Computed values

## trigonal Al2LaB2 (space group P-3m1)
DFT (r2SCAN) results
volume of the unit cell: 82.60 Å³
number of atoms in the cell: 5